Computed values

| compound | space group | method | result |
|---|---|---|---|
| CsCdP | P63/mmc | PET-OMat-S (machine-learned potential) | cell volume V 202.6 Å³; number of atoms in the cell 6; volume per atom 33.77 Å³ |
| 1T-CrTe2 | - | vdW-DF2 | conventional cell volume 89.55 Å³; number of formula units Z 1; volume per atom 29.85 Å³ |
| MgLa3Mn | Pm-3m | MACE-MPA-0 (machine-learned potential) | cell volume V 152.7 Å³; number of atoms in the cell 5 |
| SrLa2Te4 | I-42d | r²SCAN | cell volume V (Z = 4) 943.0 Å³; volume per atom 33.68 Å³ |
| Ni5Sn | Cmmm | LDA | volume of the conventional unit cell 136.1 Å³; number of atoms in the cell 12 |
| In2AlAs3 | P3m1 | PET-OMat-S (machine-learned potential) | conventional cell volume 165.0 Å³; number of atoms in the cell 6; volume per atom 27.50 Å³ |
| EuMg2Sb2 | P-3m1 | r2SCANh | conventional cell volume (Z = 1) 148.3 Å³ |
| Ba2FeNbO6 | Pmm2 | GGA-PBE | volume of the conventional unit cell 138.6 Å³; number of atoms in the cell 10; volume per atom 13.86 Å³ |
| InBSb2 | R3m | GGA-PBEsol | unit cell volume (hexagonal axes) 306.9 Å³; number of formula units Z 3 |
| TiMn2S6 | C2/m | rVV10 | unit-cell volume 342.8 Å³; number of atoms in the cell 18; volume per atom 19.04 Å³ |
| CaC2-type BaO2 | - | HSE06 | unit cell volume (6 atoms) 99.29 Å³; volume per atom 16.55 Å³ |
| HfSiC2 | R3m | PET-MAD-S 1.6+D3(BJ) (machine-learned potential) | volume of the unit cell (hexagonal axes, 12 atoms) 155.7 Å³ |
| YFeCo4 | F-43m | revTPSS | volume of the conventional unit cell (Z = 4) 313.9 Å³ |
| CaZn2Ga3 | P6/mmm | HSE06 | volume of the conventional unit cell (6 atoms) 116.2 Å³; volume per atom 19.37 Å³ |
| BeGeAs2 | I-42d | HSE06 | volume of the unit cell (Z = 4) 315.5 Å³ |
| CuSbS | Pnma | r²SCAN | unit cell volume (Z = 4) 269.8 Å³ |
| PbCo2ZrO6 | P4/mmm | GGA-PBEsol | conventional cell volume 101.1 Å³; number of formula units Z 1 |
| Sr2Ti3Nb4O18 | P21/c | r²SCAN | volume of the unit cell (Z = 2) 662.6 Å³ |
| AgBC4PN3 | R3m | PET-MAD-S 1.6 (machine-learned potential) | cell volume V (hexagonal axes, Z = 3) 607.6 Å³ |
| TiO2 | C2/m | LDA+U | conventional cell volume 209.8 Å³; number of atoms in the cell 18; volume per atom 11.66 Å³ |
| Ba2YTaO6 | Fm-3m | r2SCANh | conventional cell volume (40 atoms) 601.6 Å³ |
| WRe | Pm-3m | GGA-PBEsol | unit cell volume (2 atoms) 30.31 Å³ |
| TlAu3S2 | C2/m | r²SCAN | conventional cell volume (Z = 4) 612.3 Å³; volume per atom 25.51 Å³ |
| PbFeO2 | Imma | r2SCAN+U | volume of the unit cell 246.6 Å³; number of atoms in the cell 16 |